DFT results

tetragonal Ni$_5$AlP [P4/mmm] by r2SCAN → energy above hull 0.0 meV/atom, cohesive energy 4.86 eV/atom, states at Fermi level 0.15 per eV per atom, unenhanced Sommerfeld coefficient 2.45 mJ/(mol K²), density 7.45 g/cm³
Ba2Mo15Se19 [R-3c] by r2SCAN → energy above hull 0.0 meV/atom, cohesive energy 4.63 eV/atom, states at Fermi level 0.52 per eV per atom, unenhanced Sommerfeld coefficient 44.3 mJ/(mol K²), density 6.48 g/cm³
orthorhombic Sc$_2$Ir$_3$Si$_5$ [Ibam] by r2SCAN → energy above hull 20 meV/atom, cohesive energy 6.21 eV/atom, states at Fermi level 0.34 per eV per atom, unenhanced Sommerfeld coefficient 8.0 mJ/(mol K²), density 8.52 g/cm³, formation energy with spin-orbit coupling -0.921 eV/atom
Pd8Bi2Sb [C2/m] by r2SCAN → energy above hull 28 meV/atom, cohesive energy 3.92 eV/atom, states at Fermi level 0.42 per eV per atom, unenhanced Sommerfeld coefficient 11.0 mJ/(mol K²), density 12 g/cm³, formation energy with spin-orbit coupling -0.251 eV/atom
orthorhombic TaSi [Immm] by r2SCAN → energy above hull 91 meV/atom, cohesive energy 6.80 eV/atom, states at Fermi level 0.14 per eV per atom, unenhanced Sommerfeld coefficient 0.66 mJ/(mol K²), density 10.6 g/cm³, formation energy with spin-orbit coupling -0.496 eV/atom
orthorhombic Hf$_3$PtN [Cmcm] by r2SCAN → energy above hull 0.0 meV/atom, cohesive energy 7.28 eV/atom, states at Fermi level 0.43 per eV per atom, unenhanced Sommerfeld coefficient 5.00 mJ/(mol K²), density 15 g/cm³, formation energy with spin-orbit coupling -1.370 eV/atom
orthorhombic PtCu$_2$Zn$_8$ [Imm2] by r2SCAN → energy above hull 76 meV/atom, cohesive energy 2.45 eV/atom, states at Fermi level 0.25 per eV per atom, unenhanced Sommerfeld coefficient 6.5 mJ/(mol K²), density 9.18 g/cm³, formation energy with spin-orbit coupling -0.153 eV/atom
orthorhombic LaAu$_2$Al$_5$ [Immm] by r2SCAN → energy above hull 68 meV/atom, cohesive energy 4.16 eV/atom, states at Fermi level 0.32 per eV per atom, unenhanced Sommerfeld coefficient 5.92 mJ/(mol K²), density 7.19 g/cm³, formation energy with spin-orbit coupling -0.591 eV/atom
trigonal ScHf$_2$Co$_3$ [P-3m1] by r2SCAN → energy above hull 3 meV/atom, cohesive energy 5.55 eV/atom, states at Fermi level 0.40 per eV per atom, unenhanced Sommerfeld coefficient 5.70 mJ/(mol K²), density 10.19 g/cm³, formation energy with spin-orbit coupling -0.404 eV/atom
orthorhombic In$_3$Se$_2$ [Fdd2] by r²SCAN+rVV10 → energy above hull 99 meV/atom, cohesive energy 3.09 eV/atom, states at Fermi level 0.15 per eV per atom, unenhanced Sommerfeld coefficient 1.80 mJ/(mol K²), density 6.55 g/cm³
trigonal Mg$_3$NbCo$_8$ [P3m1] by r2SCAN → energy above hull 15 meV/atom, cohesive energy 4.12 eV/atom, states at Fermi level 0.88 per eV per atom, unenhanced Sommerfeld coefficient 24.8 mJ/(mol K²), density 6.77 g/cm³
CaNi4P2 [P42/mnm] by r2SCAN → energy above hull 17 meV/atom, cohesive energy 4.64 eV/atom, states at Fermi level 0.63 per eV per atom, unenhanced Sommerfeld coefficient 10.29 mJ/(mol K²), density 6.28 g/cm³
tetragonal BaCoZnP [P4/nmm] by r²SCAN+rVV10 → energy above hull 142 meV/atom, cohesive energy 3.69 eV/atom, states at Fermi level 0.48 per eV per atom, unenhanced Sommerfeld coefficient 4.48 mJ/(mol K²), density 5.67 g/cm³
cubic MgIrPdAl [F-43m] by r2SCAN → energy above hull 87 meV/atom, cohesive energy 4.92 eV/atom, states at Fermi level 0.33 per eV per atom, unenhanced Sommerfeld coefficient 3.12 mJ/(mol K²), density 10.18 g/cm³, formation energy with spin-orbit coupling -0.773 eV/atom
monoclinic Ag$_5$AsO$_6$ [C2/m] by r2SCAN → energy above hull 72 meV/atom, cohesive energy 3.34 eV/atom, states at Fermi level 0.42 per eV per atom, unenhanced Sommerfeld coefficient 11.9 mJ/(mol K²), density 7.77 g/cm³
cubic Sb$_5$Se$_8$ [F-43m] by r²SCAN+rVV10 → energy above hull 93 meV/atom, cohesive energy 2.92 eV/atom, states at Fermi level 0.43 per eV per atom, unenhanced Sommerfeld coefficient 13.1 mJ/(mol K²), density 5.10 g/cm³, formation energy with spin-orbit coupling -0.176 eV/atom